Computed values

BaAu<sub>4</sub>Zn<sub>6</sub> (space group P-6m2) by r2SCAN → ω<sub>p</sub> 5.30 eV, root-mean-square Fermi velocity 6.82 ×10⁵ m/s, interconnect figure of merit ρλ 13.1 ×10⁻¹⁶ Ω m², lowest free-carrier plasma energy 4.48 eV, highest plasma frequency ω<sub>p</sub> in any direction 6.63 eV, resistivity–mean free path product along the best axis 9.20 ×10⁻¹⁶ Ω m²
Zr<sub>6</sub>Co<sub>2</sub>Ag (space group Immm) by r2SCAN → ω<sub>p</sub> 1.71 eV, root-mean-square Fermi velocity 1.67 ×10⁵ m/s, interconnect figure of merit ρλ 30.4 ×10⁻¹⁶ Ω m², lowest free-carrier plasma energy 1.67 eV, highest plasma frequency ω<sub>p</sub> in any direction 1.77 eV, resistivity–mean free path product along the best axis 28.6 ×10⁻¹⁶ Ω m²
CaYRu<sub>2</sub>Si<sub>2</sub> (space group P4mm) by r2SCAN → ω<sub>p</sub> 2.84 eV, root-mean-square Fermi velocity 3.39 ×10⁵ m/s, interconnect figure of merit ρλ 21.5 ×10⁻¹⁶ Ω m², lowest free-carrier plasma energy 2.17 eV, highest plasma frequency ω<sub>p</sub> in any direction 3.12 eV, resistivity–mean free path product along the best axis 18.4 ×10⁻¹⁶ Ω m²
SrSi (space group Immm) by r2SCAN → ω<sub>p</sub> 1.55 eV, root-mean-square Fermi velocity 3.08 ×10⁵ m/s, interconnect figure of merit ρλ 68.2 ×10⁻¹⁶ Ω m², lowest free-carrier plasma energy 0.97 eV, highest plasma frequency ω<sub>p</sub> in any direction 2.05 eV, resistivity–mean free path product along the best axis 40.4 ×10⁻¹⁶ Ω m²
Pd4Au3Ga2 (space group C2/m) by r2SCAN → ω<sub>p</sub> 5.87 eV, root-mean-square Fermi velocity 8.65 ×10⁵ m/s, interconnect figure of merit ρλ 12.9 ×10⁻¹⁶ Ω m², lowest free-carrier plasma energy 4.02 eV, highest plasma frequency ω<sub>p</sub> in any direction 7.06 eV, resistivity–mean free path product along the best axis 9.17 ×10⁻¹⁶ Ω m²
Pr<sub>2</sub>Co<sub>12</sub>P<sub>7</sub> (space group P-6) by r2SCAN → ω<sub>p</sub> 1.54 eV, root-mean-square Fermi velocity 1.64 ×10⁵ m/s, interconnect figure of merit ρλ 39.5 ×10⁻¹⁶ Ω m², lowest free-carrier plasma energy 1.30 eV, highest plasma frequency ω<sub>p</sub> in any direction 1.95 eV, resistivity–mean free path product along the best axis 26.7 ×10⁻¹⁶ Ω m²
Ba4Nb3VO12 (space group Im-3m) by r²SCAN+U → ω<sub>p</sub> 2.02 eV, root-mean-square Fermi velocity 3.77 ×10⁵ m/s, interconnect figure of merit ρλ 45.6 ×10⁻¹⁶ Ω m², degree of spin polarization of the current -100 %
La2PdCuSi2 (space group P-6m2) by r2SCAN → ω<sub>p</sub> 3.01 eV, root-mean-square Fermi velocity 4.97 ×10⁵ m/s, interconnect figure of merit ρλ 28.2 ×10⁻¹⁶ Ω m², lowest free-carrier plasma energy 0.73 eV, highest plasma frequency ω<sub>p</sub> in any direction 3.65 eV, resistivity–mean free path product along the best axis 19.3 ×10⁻¹⁶ Ω m²
Sr<sub>2</sub>Mg<sub>6</sub>Ga<sub>3</sub> (space group P-62m) by r2SCAN → ω<sub>p</sub> 3.64 eV, root-mean-square Fermi velocity 4.78 ×10⁵ m/s, interconnect figure of merit ρλ 19.0 ×10⁻¹⁶ Ω m², lowest free-carrier plasma energy 2.69 eV, highest plasma frequency ω<sub>p</sub> in any direction 5.01 eV, resistivity–mean free path product along the best axis 10.4 ×10⁻¹⁶ Ω m²
Ti<sub>3</sub>PN<sub>2</sub> (space group P6<sub>3</sub>/mmc) by r2SCAN → ω<sub>p</sub> 4.44 eV, root-mean-square Fermi velocity 3.46 ×10⁵ m/s, interconnect figure of merit ρλ 9.53 ×10⁻¹⁶ Ω m², lowest free-carrier plasma energy 4.06 eV, highest plasma frequency ω<sub>p</sub> in any direction 5.13 eV, resistivity–mean free path product along the best axis 7.77 ×10⁻¹⁶ Ω m²
AuIn2S (space group R-3m) by r2SCAN → ω<sub>p</sub> 5.20 eV, root-mean-square Fermi velocity 8.67 ×10⁵ m/s, interconnect figure of merit ρλ 17.0 ×10⁻¹⁶ Ω m², lowest free-carrier plasma energy 5.04 eV, highest plasma frequency ω<sub>p</sub> in any direction 5.28 eV, resistivity–mean free path product along the best axis 16.6 ×10⁻¹⁶ Ω m²
Ni<sub>3</sub>Al<sub>2</sub> (space group Fdd2) by r2SCAN → ω<sub>p</sub> 3.71 eV, root-mean-square Fermi velocity 3.47 ×10⁵ m/s, interconnect figure of merit ρλ 13.1 ×10⁻¹⁶ Ω m², lowest free-carrier plasma energy 2.66 eV, highest plasma frequency ω<sub>p</sub> in any direction 4.45 eV, resistivity–mean free path product along the best axis 9.25 ×10⁻¹⁶ Ω m²
AgAu<sub>4</sub>Zn<sub>7</sub> (space group P-1) by r2SCAN → ω<sub>p</sub> 6.25 eV, root-mean-square Fermi velocity 10.3 ×10⁵ m/s, interconnect figure of merit ρλ 13.8 ×10⁻¹⁶ Ω m², lowest free-carrier plasma energy 5.40 eV, highest plasma frequency ω<sub>p</sub> in any direction 6.86 eV, resistivity–mean free path product along the best axis 11.9 ×10⁻¹⁶ Ω m²
V<sub>5</sub>MoAl<sub>2</sub> (space group I4/mmm) by r2SCAN → ω<sub>p</sub> 2.63 eV, root-mean-square Fermi velocity 2.56 ×10⁵ m/s, interconnect figure of merit ρλ 19.5 ×10⁻¹⁶ Ω m², lowest free-carrier plasma energy 1.98 eV, highest plasma frequency ω<sub>p</sub> in any direction 2.91 eV, resistivity–mean free path product along the best axis 16.7 ×10⁻¹⁶ Ω m²
Ba<sub>3</sub>YB<sub>24</sub> (space group P4/mmm) by r2SCAN → ω<sub>p</sub> 2.71 eV, root-mean-square Fermi velocity 7.79 ×10⁵ m/s, interconnect figure of merit ρλ 53.6 ×10⁻¹⁶ Ω m², lowest free-carrier plasma energy 1.57 eV, highest plasma frequency ω<sub>p</sub> in any direction 3.12 eV, resistivity–mean free path product along the best axis 41.2 ×10⁻¹⁶ Ω m²
ZrNiIr<sub>2</sub> (space group P4/mmm) by r2SCAN → ω<sub>p</sub> 5.35 eV, root-mean-square Fermi velocity 4.86 ×10⁵ m/s, interconnect figure of merit ρλ 9.09 ×10⁻¹⁶ Ω m², lowest free-carrier plasma energy 4.61 eV, highest plasma frequency ω<sub>p</sub> in any direction 5.69 eV, resistivity–mean free path product along the best axis 8.17 ×10⁻¹⁶ Ω m²
Pd<sub>3</sub>Ag<sub>2</sub>Al (space group Cmmm) by r2SCAN → ω<sub>p</sub> 5.54 eV, root-mean-square Fermi velocity 8.61 ×10⁵ m/s, interconnect figure of merit ρλ 14.6 ×10⁻¹⁶ Ω m², lowest free-carrier plasma energy 4.52 eV, highest plasma frequency ω<sub>p</sub> in any direction 6.44 eV, resistivity–mean free path product along the best axis 11.3 ×10⁻¹⁶ Ω m²
La<sub>5</sub>CTe<sub>4</sub> (space group I4) by r²SCAN+rVV10 → ω<sub>p</sub> 3.10 eV, root-mean-square Fermi velocity 4.25 ×10⁵ m/s, interconnect figure of merit ρλ 22.8 ×10⁻¹⁶ Ω m², lowest free-carrier plasma energy 2.88 eV, highest plasma frequency ω<sub>p</sub> in any direction 3.49 eV, resistivity–mean free path product along the best axis 19.4 ×10⁻¹⁶ Ω m²
Fe<sub>3</sub>CoPd<sub>12</sub> (space group P4/mmm) by r2SCAN → ω<sub>p</sub> 5.45 eV, root-mean-square Fermi velocity 5.33 ×10⁵ m/s, lowest free-carrier plasma energy 5.32 eV, highest plasma frequency ω<sub>p</sub> in any direction 5.52 eV
SrRhPdAl<sub>5</sub> (space group Imm2) by r2SCAN → ω<sub>p</sub> 4.92 eV, root-mean-square Fermi velocity 6.62 ×10⁵ m/s, interconnect figure of merit ρλ 14.1 ×10⁻¹⁶ Ω m², lowest free-carrier plasma energy 4.00 eV, highest plasma frequency ω<sub>p</sub> in any direction 5.66 eV, resistivity–mean free path product along the best axis 11.0 ×10⁻¹⁶ Ω m²
Ca<sub>2</sub>LaNi<sub>4</sub>Ga<sub>2</sub> (space group C2/m) by r2SCAN → ω<sub>p</sub> 3.45 eV, root-mean-square Fermi velocity 3.75 ×10⁵ m/s, interconnect figure of merit ρλ 17.1 ×10⁻¹⁶ Ω m², lowest free-carrier plasma energy 2.52 eV, highest plasma frequency ω<sub>p</sub> in any direction 4.54 eV, resistivity–mean free path product along the best axis 11.3 ×10⁻¹⁶ Ω m²
Pd<sub>2</sub>As (space group Cmc2<sub>1</sub>) by r2SCAN → ω<sub>p</sub> 2.93 eV, root-mean-square Fermi velocity 4.30 ×10⁵ m/s, interconnect figure of merit ρλ 25.9 ×10⁻¹⁶ Ω m², lowest free-carrier plasma energy 2.86 eV, highest plasma frequency ω<sub>p</sub> in any direction 2.97 eV, resistivity–mean free path product along the best axis 25.1 ×10⁻¹⁶ Ω m²
La8NiSn2 (space group C2/m) by r2SCAN → ω<sub>p</sub> 1.93 eV, root-mean-square Fermi velocity 2.37 ×10⁵ m/s, interconnect figure of merit ρλ 34.0 ×10⁻¹⁶ Ω m², lowest free-carrier plasma energy 1.48 eV, highest plasma frequency ω<sub>p</sub> in any direction 2.28 eV, resistivity–mean free path product along the best axis 26.0 ×10⁻¹⁶ Ω m²
Sr<sub>5</sub>ZnIn<sub>4</sub> (space group P4/mmm) by r2SCAN → ω<sub>p</sub> 4.83 eV, root-mean-square Fermi velocity 7.29 ×10⁵ m/s, interconnect figure of merit ρλ 16.1 ×10⁻¹⁶ Ω m², lowest free-carrier plasma energy 4.07 eV, highest plasma frequency ω<sub>p</sub> in any direction 5.17 eV, resistivity–mean free path product along the best axis 14.5 ×10⁻¹⁶ Ω m²